We ran DFT-r2SCAN on ordered BeGeAs0.5P1.5 (C2, monoclinic) (at 300 kelvin) and found that its frequency at 50% cumulative lattice thermal conductivity for 100 nm grains is 97 cm-1 and its frequency at 90% cumulative lattice thermal conductivity for 100 nm grains is 228 cm-1. We ran DFT-r2SCAN on IrAlBiO6 (P-31c, trigonal) (at 600 kelvin) and found that its frequency at 50% cumulative lattice thermal conductivity for 100 nm grains is 67 cm-1 and its frequency at 90% cumulative lattice thermal conductivity for 100 nm grains is 325 cm-1. We ran r²SCAN+rVV10 on MgRa2Cl6 (P2_1/c, monoclinic) (at 300 kelvin) and found that its frequency at 50% cumulative lattice thermal conductivity for 100 nm grains is 29 cm-1 and its frequency at 90% cumulative lattice thermal conductivity for 100 nm grains is 175 cm-1. We ran DFT-r2SCAN on CaLa2PdO6 (P21/c) (at 300 K) and found that its frequency at 50% cumulative lattice thermal conductivity for 100 nm grains is 64 cm-1 and its frequency at 90% cumulative lattice thermal conductivity for 100 nm grains is 195 cm-1. When BaSiS3 (C2/c, monoclinic) (at 300 kelvin) is calculated with r²SCAN+rVV10, the frequency at 50% cumulative lattice thermal conductivity for 100 nm grains is 32 cm-1 and the frequency at 90% cumulative lattice thermal conductivity for 100 nm grains is 74 cm-1. We ran DFT-r2SCAN on orthorhombic perovskite RhNdO3 (at 300 kelvin) and found that its frequency at 50% cumulative lattice thermal conductivity for 100 nm grains is 89 cm-1 and its frequency at 90% cumulative lattice thermal conductivity for 100 nm grains is 234 cm-1. We ran DFT-r2SCAN on ZrBa2F8 (Pnma, orthorhombic) (at 300 kelvin) and found that its frequency at 50% cumulative lattice thermal conductivity for 100 nm grains is 46 cm-1 and its frequency at 90% cumulative lattice thermal conductivity for 100 nm grains is 277 cm-1. We ran DFT-r2SCAN on Ti2PdBa4O10 (Cmce, orthorhombic) (at 300 kelvin) and found that its frequency at 50% cumulative lattice thermal conductivity for 100 nm grains is 70 cm-1 and its frequency at 90% cumulative lattice thermal conductivity for 100 nm grains is 378 cm-1. When AgIn5O8 (F-43m) (at 300 K) is calculated with DFT-r2SCAN, the frequency at 50% cumulative lattice thermal conductivity for 100 nm grains is 104 cm-1 and the frequency at 90% cumulative lattice thermal conductivity for 100 nm grains is 259 cm-1. We ran DFT-r2SCAN on SrGeSeO6 (P312, trigonal) (at 300 kelvin) and found that its frequency at 50% cumulative lattice thermal conductivity for 100 nm grains is 100 cm-1 and its frequency at 90% cumulative lattice thermal conductivity for 100 nm grains is 301 cm-1. When Zr2CaTeO8 (Cmmm, orthorhombic) (at 600 kelvin) is calculated with DFT-r2SCAN, the frequency at 50% cumulative lattice thermal conductivity for 100 nm grains is 95 cm-1 and the frequency at 90% cumulative lattice thermal conductivity for 100 nm grains is 344 cm-1. We ran r²SCAN+rVV10 on BeZnTe2 (Pmc2_1, orthorhombic) (at 600 kelvin) and found that its frequency at 50% cumulative lattice thermal conductivity for 100 nm grains is 61 cm-1 and its frequency at 90% cumulative lattice thermal conductivity for 100 nm grains is 112 cm-1. We ran DFT-r2SCAN on InPO4 (I41/amd) (at 300 K) and found that its frequency at 50% cumulative lattice thermal conductivity for 100 nm grains is 106 cm-1 and its frequency at 90% cumulative lattice thermal conductivity for 100 nm grains is 273 cm-1. When SnGa2MgN4 (I-42m, tetragonal) (at 300 kelvin) is calculated with DFT-r2SCAN, the frequency at 50% cumulative lattice thermal conductivity for 100 nm grains is 114 cm-1 and the frequency at 90% cumulative lattice thermal conductivity for 100 nm grains is 224 cm-1. When FeCa5O6 (C2/m, monoclinic) (at 300 kelvin) is calculated with r²SCAN+U, the frequency at 50% cumulative lattice thermal conductivity for 100 nm grains is 109 cm-1 and the frequency at 90% cumulative lattice thermal conductivity for 100 nm grains is 338 cm-1. When GaBiCa2O6 (P2_1/c, monoclinic) (at 300 kelvin) is calculated with DFT-r2SCAN, the frequency at 50% cumulative lattice thermal conductivity for 100 nm grains is 77 cm-1 and the frequency at 90% cumulative lattice thermal conductivity for 100 nm grains is 279 cm-1.